Simulation summary

Q: What does DFT (r2SCAN) give for amorphous Fe-B-P-Co (20 at.% B, 12 at.% P and 8 at.% Co, balance Fe) (remark: a learned potential made the glass; this method failed its lab check)?
A: The phonon thermal conductivity at 300 K is 0.82 W m⁻¹ K⁻¹.

Q: What does DFT (r2SCAN) give for amorphous Fe-W-Ta (13 at.% W and 8 at.% Ta, balance Fe) (remark: a learned potential made the glass; this method failed its lab check)?
A: The phonon thermal conductivity at 300 K is 0.62 W m⁻¹ K⁻¹.

Q: What does DFT (r2SCAN) give for amorphous Co73Zr15B12 (remark: a learned potential made the glass; this method failed its lab check)?
A: The phonon thermal conductivity at 300 K is 0.78 W m⁻¹ K⁻¹.

Q: What does DFT (r2SCAN) give for amorphous Co-Nb-Zr (10 at.% Nb and 5 at.% Zr, balance Co) (remark: a learned potential made the glass; some cells are partly ordered; this method failed its lab check)?
A: The phonon thermal conductivity at 300 K is 0.91 W m⁻¹ K⁻¹.